When Ba₂La₂Si₃Ge in #8 is calculated with PBEsol, the volume is 28.1 A^3/atom.
We ran r2SCAN on CdAl₄As₄S in #160 and found that its volume is 23.2 A^3/atom.